DFT results

Compound & Space group & Theory & Band center ε_4p − E$_{VBM}$ of occupied Br states [eV] \\
\hline
Ag$_2$SbBr$_5$ & #8 & r2SCAN+rVV10 & -2.44 \\